According to r2SCAN, the gold rhodium oxide AuRhO2 (P6_3/mmc, #194) (at 600 K) has a 50% quantile of the κL-weighted phonon frequency distribution of 124 cm-1 and a 90% quantile of the κL-weighted phonon frequency distribution of 245 cm-1. At the r2SCAN level, Eu2BiVO6 (Cmc21) shows a Eu atomic magnetic moment μ(Eu) of 6.54 Bohr magnetons and a V atomic magnetic moment μ(V) of 0.37 Bohr magnetons.